Crystal & Space group & Functional & Result \\
\hline
BiZnBaF & P4/nmm, no. 129 & GGA-PBEsol & volume of the unit cell (Z = 2) 193.2 Å³; volume per atom 24.15 Å³ \\
HfZrGe2 & R-3m & TPSS & volume of the unit cell (hexagonal axes) 240.8 Å³; number of formula units Z 3 \\
IrTbSi₃ & I4mm, no. 107 & GGA-PBEsol & volume of the unit cell 167.8 Å³; number of formula units Z 2; volume per atom 16.78 Å³ \\
Ti5CO5 & C2/m & r²SCAN+rVV10 & volume of the unit cell (22 atoms) 222.4 Å³ \\
C₁₂H₉ClFNO₃ & P1̄, no. 2 & r²SCAN+rVV10 & volume of the unit cell (54 atoms) 515.2 Å³ \\
CuP₂ (copper diphosphide) & P2₁/c, no. 14 & B3LYP & volume of the unit cell (12 atoms) 206.4 Å³ \\
ZnRb₂SiH₆ & P6₃mc, no. 186 & r²SCAN & volume of the unit cell 412.4 Å³; number of atoms in the cell 20 \\
Rh₂TiY & P4/mmm, no. 123 & HSE12s & volume of the unit cell 68.07 Å³; number of atoms in the cell 4 \\
rock-salt sodium bromide & - & r²SCAN+D3(BJ) & volume of the unit cell 204.7 Å³; number of formula units Z 4; volume per atom 25.58 Å³ \\
W₂TaCN₂ & Amm2, no. 38 & r²SCAN & volume of the unit cell (Z = 2) 125.8 Å³ \\
SnPbI₄ & C2/m, no. 12 & rev-vdW-DF2 & volume of the unit cell 506.5 Å³; number of atoms in the cell 12 \\
MoTa₃Ge₂C₂ & P3m1, no. 156 & r²SCAN+SOC & volume of the unit cell (Z = 1) 111.3 Å³ \\
MgCaP₂Te₃Se₃ & P1, no. 1 & MACE-MPA-0+D3(BJ) (machine-learned potential) & volume of the unit cell 275.4 Å³; number of atoms in the cell 10 \\
CaZnOS (calcium zinc oxysulfide) & P6₃mc, no. 186 & r²SCANh & volume of the unit cell 137.9 Å³; number of formula units Z 2 \\
InNi₂Sc₂ & P4/mbm, no. 127 & SevenNet-0 (machine-learned potential) & volume of the unit cell (10 atoms) 171.9 Å³ \\
NiRh₅ & P4/mmm, no. 123 & GGA-PBEsol & volume of the unit cell (Z = 1) 78.09 Å³ \\